Computed values

r2SCAN+U gives PdCrF6 (space group R-3) an incompressibility of 51 GPa.

PET-OMAD-S (machine-learned potential) predicts that monoclinic Ga$_2$Al$_2$B$_2$AsP$_5$ (space group C2) has an incompressibility of 99 GPa.

r2SCAN+rVV10 gives monoclinic Ge$_2$TeS$_2$ (space group Cc) an incompressibility of 7 GPa.

r2SCAN+U predicts that tetragonal Lu$_2$Mo$_2$O$_7$ (space group I4$_1$/a) has an incompressibility of 202 GPa.

r2SCAN predicts that PuMg2 (space group Fd-3m) (remark: doubtful) has an incompressibility of 36 GPa.

r2SCAN gives tetragonal SrCoAl$_6$ (space group P4/mmm) an incompressibility of 79 GPa.

r2SCAN gives tetragonal RuRhPd (space group P4/nmm) an incompressibility of 255 GPa.

r2SCAN gives CrCoRuGa (space group F-43m) an incompressibility of 201 GPa.

r2SCAN+U gives weberite-type Ag2MgCrF7 (space group Imma) an incompressibility of 82 GPa.

r2SCAN predicts that tetragonal Lu$_3$FeCo$_2$C$_3$ (space group P$\bar{4}$m2) has an incompressibility of 138 GPa.

r2SCAN gives hexagonal La$_6$ZnSn$_2$ (space group P$\bar{6}$2m) an incompressibility of 45 GPa.

r2SCAN predicts that tetragonal Ti$_2$GaAl$_2$ (space group P4/m) has an incompressibility of 119 GPa.

r2SCAN predicts that HfO2 (space group Pbcn) has an incompressibility of 191 GPa. Measurements on HfO2 (PbCl2 type, Pnma) find a bulk modulus of 340 GPa.

r2SCAN gives orthorhombic LaCrSe$_3$ (space group Pnma) an incompressibility of 75 GPa.

r2SCAN+U gives double perovskite La$_2$NiTiO$_6$ an incompressibility of 168 GPa.

r2SCAN+D4 gives monoclinic niobium triselenide (space group P2$_1$/m) an incompressibility of 41 GPa.